AuLaSSe2Sr [Cmcm], vacancy on the Se sublattice, at the defect's most favorable μ limit
functional: r2SCAN+rVV10 with HSE06 band edges
remark: further charges may be stable
formation energy with Fermi level at valence band top (charge +2): 0.99 eV
formation energy with Fermi level at valence band top (charge +1): 1.61 eV
formation energy with Fermi level at valence band top (charge 0): 1.94 eV

DyVO4 [I41/amd]
functional: DFT (r2SCAN)
remark: 4f levels left out
energy above hull: 0.0 meV/atom
density: 5.79 g/cm³

magnesium cyanamide [I-42d]
functional: DFT (r2SCAN)
mean electron effective mass: 0.72 electron masses

AgGaAl4S8 [P-42m]
functional: DFT (r2SCAN)
remark: signs depend on the cell's orientation
electrons' part of the Pockels coefficient (r63): 1.05 pm/V
electrons' part of the Pockels coefficient (r41): 1.01 pm/V

C16H16BrNO2 [P-1]
functional: r2SCAN+rVV10
mean Bader charge (C): 0.18 e
mean Bader charge (H): 0.04 e
mean Bader charge (O): -1.12 e
mean Bader charge (N): -1.09 e
mean Bader charge (Br): -0.21 e

AuBrCs2F8 [Immm]
functional: DFT (r2SCAN)
hole mass (along b): 5.5 m_e
hole mass (along a): 7.7 m_e

SnY6Zn5 [Immm]
functional: DFT (r2SCAN)
absorption of a small sphere in water (400 to 700 nm): 15 μm²/μm³
absorption of a small sphere in water (700 to 1350 nm): 4.4 μm²/μm³

Li2Pt3 [P-3m1]
functional: DFT (PBEsol)
lowest optical phonon at the zone centre (negative if imaginary): 31.26 cm⁻¹
resistivity from phonons at 300 K (in the basal plane): 4.438 μΩ cm
resistivity from phonons at 300 K (along c): 268.9 μΩ cm
electrons' mean free path at 300 K: 17.70 nm

La6O2Sn3 [I4/mmm]
functional: DFT (r2SCAN)
volume: 29.2 Å³ per atom

GaLiSSe [Cc]
functional: DFT (r2SCAN)
volume: 21.6 Å³ per atom

CPRu2Tb [Cmcm]
functional: DFT (r2SCAN)
field gradient Vzz (Ru): 5.09 ×10²¹ V/m²
field gradient's asymmetry (Ru): 0.87
quadrupole coupling size (Ru): 56.6 MHz
highest NQR line (Ru): 15.3 MHz
field gradient Vzz (C): -2.84 ×10²¹ V/m²
field gradient's asymmetry (C): 0.38

Ti4NbN5 [I4/m]
functional: isotropic Eliashberg theory in r2SCAN
superconducting temperature by isotropic Eliashberg theory: 13.7 K